Computed values

Formula	Symmetry	Functional	Enthalpy of formation [eV per atom]
TiSb2	I4/mcm	DFT-r2SCAN	-0.42
YCu2O4	C2/c	DFT-r2SCAN	-1.91